DFT results

With PET-OMAD-S (machine-learned potential), we obtain for ZrLu (Cm, monoclinic) a unit cell volume of 390.9 Å³ and a number of atoms in the cell of 16.

With HSE, we obtain for NaInSnF6 (P312) a unit cell volume (9 atoms) of 171.0 Å³.

Calculations on Ag2Ge3 (P63/mmc) with GGA-PBEsol yield a unit cell volume (Z = 2) of 195.1 Å³.

Calculations on Sr4Ta2O9 (P63/m) with r2SCANh+SOC yield a unit cell volume of 468.2 Å³ and a number of atoms in the cell of 30.

With r2SCAN+rVV10, we obtain for MoOICl3 (P1, triclinic) a unit cell volume of 150.9 Å³, a number of atoms in the cell of 6 and a volume per atom of 25.15 Å³.

With PET-OMat-S (machine-learned potential), we obtain for CaSi2 (P42/mnm) a unit cell volume (Z = 2) of 189.6 Å³.

Calculations on diamond-cubic Ge (Fd-3m) with r²SCAN yield a unit cell volume of 183.2 Å³ and a number of atoms in the cell of 8.

With r2SCAN+rVV10, we obtain for TlFr5Cl6 (C2/m, monoclinic) a unit cell volume (24 atoms) of 1003 Å³.

With r²SCAN, we obtain for Zn5S3Te2 (C2, monoclinic) a unit cell volume (20 atoms) of 456.5 Å³ and a volume per atom of 22.82 Å³.

With r2SCAN+rVV10, we obtain for C12H8MnN2Se3Sn (P-1, triclinic) a unit cell volume of 761.4 Å³, a number of formula units Z of 2 and a volume per atom of 14.10 Å³.

Calculations on Pt3Hf2Ca (P4/mmm, tetragonal) with N12 yield a unit cell volume (6 atoms) of 115.5 Å³.

With r²SCAN, we obtain for ZrGe (Pnma, orthorhombic) a unit cell volume (8 atoms) of 150.5 Å³.

Calculations on Ga2In5Ca4 (P2/m, monoclinic) with r²SCAN yield a unit cell volume (11 atoms) of 286.7 Å³ and a volume per atom of 26.06 Å³.

With DFT-LDA, we obtain for sulvanite-type VCu3Te4 a unit cell volume (Z = 1) of 186.9 Å³.

With r²SCAN, we obtain for In4B2N3As3 (P3m1, trigonal) a unit cell volume (Z = 1) of 207.7 Å³.

With r²SCAN, we obtain for AlInRh2 (P4/mmm, tetragonal) a unit cell volume of 59.40 Å³ and a number of atoms in the cell of 4.

With r²SCAN, we obtain for GaInLu2N4 (Amm2, orthorhombic) a unit cell volume of 239.9 Å³ and a number of formula units Z of 2.

Calculations on KScHf2O6 (Amm2) with MACE-MPA-0 (machine-learned potential) yield a unit cell volume of 281.3 Å³ and a number of formula units Z of 2.

With r²SCAN, we obtain for YCu2P2 (P-3m1) a unit cell volume (5 atoms) of 84.10 Å³.

Calculations on CuAl2SbO6 (P63/mcm) with r2SCAN+rVV10 yield a unit cell volume of 235.6 Å³ and a number of atoms in the cell of 20.

Calculations on Rb3BN2 (C2/c, monoclinic) with r²SCAN yield a unit cell volume (24 atoms) of 517.9 Å³.

With r²SCAN, we obtain for IrSrBaO4 (I4mm, tetragonal) a unit cell volume (14 atoms) of 205.5 Å³.

Calculations on In4V (Im-3m, cubic) with GGA-PBEsol yield a unit cell volume of 245.6 Å³, a number of formula units Z of 2 and a volume per atom of 24.56 Å³.

With GGA-PBEsol, we obtain for GaAgRe2 (P4/mmm, tetragonal) a unit cell volume of 59.03 Å³, a number of formula units Z of 1 and a volume per atom of 14.76 Å³.

Calculations on Be2MgN2 (P-3m1, trigonal) with PET-MAD-S 1.6 (machine-learned potential) yield a unit cell volume (5 atoms) of 37.82 Å³.

With GGA-PBEsol, we obtain for VCdZnN3 (Cm, monoclinic) a unit cell volume of 605.1 Å³ and a number of formula units Z of 8.

Calculations on In4Pt3IrSr2 (P-4m2, tetragonal) with r²SCAN yield a unit cell volume (Z = 1) of 229.7 Å³.

With r2SCAN+D3(BJ), we obtain for ZrCu2Cl6 (R-3, rhombohedral) a unit cell volume (hexagonal axes) of 614.2 Å³ and a number of formula units Z of 3.

With GGA-PBEsol, we obtain for Ti2CsCP (P4mm, tetragonal) a unit cell volume of 118.8 Å³ and a number of atoms in the cell of 5.

With DFT-LDA, we obtain for Ce7Ni3 (P63mc) (remark: it relaxed far from the starting structure) a unit cell volume of 422.0 Å³ and a number of formula units Z of 2.

With GGA-PBEsol, we obtain for Li5CuO4 (C2/m) a unit cell volume (20 atoms) of 187.3 Å³.

Calculations on Al3GaSc2 (R-3m, rhombohedral) with MACE-MPA-0 (machine-learned potential) yield a unit cell volume (hexagonal axes) of 324.6 Å³ and a number of atoms in the cell of 18.